Computed values

Calculations on VSrRbSe4 (P2_1/m) with r2SCAN+rVV10 yield a volume of the unit cell (Z = 2) of 422.5 Å³ and a volume per atom of 30.18 Å³.
With r2SCAN meta-GGA, we obtain for Cd3NaO4 (Cmmm) a cell volume of 203.5 Å³, a number of formula units Z of 2 and a volume per atom of 12.72 Å³.